{"compound": "LaSc3", "space_group": "P-6m2", "method": "DFT-r2SCAN", "permittivity at 633 nm (ε1)": -9.7, "permittivity at 633 nm (ε2)": 22}
{"compound": "MgAs2Se4", "space_group": "R-3m", "method": "DFT-HSE06", "computed band gap [eV]": 1.14}
{"compound": "Nb8Sn", "space_group": "I4/mmm", "system": "(110) face, 13.9 Å film", "method": "DFT-HSE06", "density of states within about 0.2 eV of the Fermi level [states/eV per atom]": 0.943}
{"compound": "Rb2Tl3PuO6", "space_group": "C2/m", "method": "DFT-r2SCAN", "energy of formation [eV per atom]": -1.71}
{"compound": "Sr4ZrPb3O12", "space_group": "P-1", "system": "-1.6% biaxial strain in the (010) plane", "method": "DFT-PBEsol", "lowest optical phonon at the zone centre (negative if imaginary) [cm⁻¹]": 71.99, "mean electronic relative permittivity": 5.617, "long-wavelength refractive index (mean over directions)": 2.370}
{"compound": "Bi4Co6O19", "space_group": "R3", "method": "DFT-HSE06", "sizes of the largest moments within atomic spheres (Co) [μB]": 0.90, "sizes of the largest moments within atomic spheres (O) [μB]": 0.26}
{"compound": "Co2Ag2Cu3", "space_group": "I4mm", "method": "PET-OMat-S (machine-learned potential)", "shear modulus (Hill average) [GPa]": 45.26, "Young's modulus (Hill average) [GPa]": 121.8, "elastic constant C11 [GPa]": 214.9, "elastic constant C12 [GPa]": 75.33, "elastic constant C13 [GPa]": 113.0, "elastic constant C33 [GPa]": 151.2}
{"compound": "Sc2C", "space_group": "P-31m", "method": "DFT-r2SCAN", "electrons outside the atoms per formula unit": 0.22}
{"compound": "Ca3Cu2Ge2P4", "space_group": "P-3m1", "method": "r2SCAN+rVV10", "colour CIELAB (L*)": 72, "colour CIELAB (a*)": -2, "colour CIELAB (b*)": -2, "colour CIELAB (C*)": 2}
{"compound": "C5H4N2O2", "space_group": "Pnma", "method": "r2SCAN+rVV10", "energy of formation [eV per atom]": -0.28}
{"compound": "TmAuSn", "space_group": "F-43m", "method": "DFT-HSE06", "undoped conductivity over relaxation time (300 K) [×10¹⁸ per Ω m s]": 0.15, "undoped conductivity over relaxation time (600 K) [×10¹⁸ per Ω m s]": 2.2, "undoped conductivity over relaxation time (900 K) [×10¹⁸ per Ω m s]": 6.6}
{"compound": "TaRu/GaP(001) contact", "method": "r2SCAN with HSE06 band edges", "remark": "this method failed its lab check", "electron barrier [eV]": 1.05, "hole barrier [eV]": 1.19}